CaNi2Al5 (space group Immm, No. 71) | r²SCAN | electron occupation of the 3d subshell per nickel atom: 9.0 | barycentre of the filled part of the Ni 3d band referenced to the Fermi energy: -2.29 eV | electron occupation of the 3p subshell per aluminum atom: 2.4 | barycentre of the filled part of the Al 3p band referenced to the Fermi energy: -3.37 eV
SrCdMn2Cl8 (space group P2/m, No. 10) | r2SCAN+U+rVV10 | volume: 24.9 Å³ per atom